Calculated properties

## monoclinic ZrO2 [P21/c], Ge on Zr's site next to Mg on Zr's site
r²SCAN results
metastable (2-/-) thermodynamic transition level above the valence band edge: 0.67 eV
metastable (3-/2-) thermodynamic transition level above the valence band edge: 3.38 eV
metastable (4-/3-) thermodynamic transition level above the valence band edge: 3.27 eV